DFT results

[DFT-PBE] TaNbWC3 in Imm2: cell volume V = 131.3 Å³, number of atoms in the cell = 12
[DFT-PBEsol] chalcopyrite ZnSiAs2: unit cell volume = 341.7 Å³, number of atoms in the cell = 16
[DFT-r2SCAN] Ca2PtCu in P21/m: conventional cell volume = 184.8 Å³, number of atoms in the cell = 8
[DFT-PBE] La6Os6Cu2Br3 in P3m1: unit cell volume = 465.1 Å³, number of formula units Z = 1, volume per atom = 27.36 Å³
[DFT-PBEsol] TaRuNiPt in Pmmm: volume of the unit cell (Z = 1) = 55.49 Å³
[revTPSS] Pb2ZrTiO6 in P4mm: cell volume V (10 atoms) = 136.0 Å³
[r²SCAN+rVV10] PbZn4S4Te in R3m: cell volume (hexagonal axes, Z = 3) = 702.9 Å³
[DFT-r2SCAN] Ni3B in Pnma: unit-cell volume = 146.2 Å³, number of formula units Z = 4, volume per atom = 9.140 Å³
[MACE-MPA-0 (machine-learned potential)] LuTiO2S in P4/mmm: conventional cell volume = 71.61 Å³, number of atoms in the cell = 5, volume per atom = 14.32 Å³
[r²SCAN+U] MnSiF6 in R-3: unit-cell volume (hexagonal axes) = 286.3 Å³, number of formula units Z = 3, volume per atom = 11.93 Å³
[SevenNet-l3i5 (machine-learned potential)] K2RbScI6 in R3: volume of the unit cell (hexagonal axes) = 1502 Å³, number of atoms in the cell = 30, volume per atom = 50.06 Å³
[r²SCAN+U] corundum-type Co2O3: cell volume (hexagonal axes, 30 atoms) = 254.7 Å³
[DFT-PBE] TmCo3As3 in Pnma: unit-cell volume = 456.1 Å³, number of atoms in the cell = 28, volume per atom = 16.29 Å³
[PET-MAD-S 1.6 (machine-learned potential)] YPd2Sn in P63/mmc: volume of the conventional unit cell (Z = 2) = 161.4 Å³, volume per atom = 20.18 Å³
[revPBE+D3] BaZnP2O7 in P-1: volume of the unit cell = 288.9 Å³, number of formula units Z = 2
[DFT-PBE] double perovskite Ca2ScTaO6: unit cell volume (Z = 2) = 249.2 Å³
[r²SCAN+rVV10] TiIn12N2 in P-3m1: unit cell volume (Z = 1) = 331.6 Å³
[DFT-PBE] SrFe2As2 in I4/mmm: volume of the conventional unit cell = 189.5 Å³, number of atoms in the cell = 10
[DFT-r2SCAN] cubic antiperovskite Sr3GeO in Pm-3m: volume of the conventional unit cell = 128.3 Å³, number of atoms in the cell = 5
[N12] MgAu2GeSe4 in I-42m: unit cell volume (16 atoms) = 404.6 Å³
[DFT-PBEsol] BaCu2Si in C2/m: unit cell volume (Z = 2) = 164.8 Å³
[DFT-PBEsol] Sc2In3AlN6 in C2/m: unit cell volume (Z = 2) = 274.9 Å³, volume per atom = 11.45 Å³
[DFT-PBE] BaSi2 in P6/mmm: unit cell volume (3 atoms) = 76.89 Å³, volume per atom = 25.63 Å³
[DFT-PBEsol] CoS in F-43m: cell volume V (Z = 4) = 116.8 Å³
[r²SCAN+rVV10] Zr2AuGa in Cmmm: cell volume V = 151.4 Å³, number of atoms in the cell = 8
[DFT-PBEsol] Co3Ru in P63/mmc: volume of the unit cell (8 atoms) = 87.42 Å³
[DFT-PBE] β-NiZn in Pm-3m: unit cell volume (2 atoms) = 24.21 Å³
[DFT-PBE] Cs2Zn3N2Se in P6/mmm: cell volume V (8 atoms) = 246.9 Å³
[DFT-PBEsol] HfSnS4 in I-4: volume of the unit cell (Z = 2) = 331.9 Å³
[optB86b-vdW] HfV2B6 in P6/mmm: conventional cell volume (9 atoms) = 77.12 Å³, volume per atom = 8.569 Å³
[DFT-HSE06] HfTiN2 in I41/amd: unit cell volume = 168.9 Å³, number of formula units Z = 4
[DFT-PBE] La3Te4 in I-43d: volume of the unit cell = 910.3 Å³, number of atoms in the cell = 28